DFT results

Q: What does HSE06 give for tetragonal B2C2Y in #140?
A: The DOS near EF (about ±0.2 eV) is 0.136 states/eV per atom.

Q: What does r2SCAN + spin-orbit coupling give for rhombohedral Al4As4CdS in #160?
A: The electrical conductivity per relaxation time σ/τ of the undoped material at 900 K is 6.2e-05 ×10¹⁸ per Ω m s.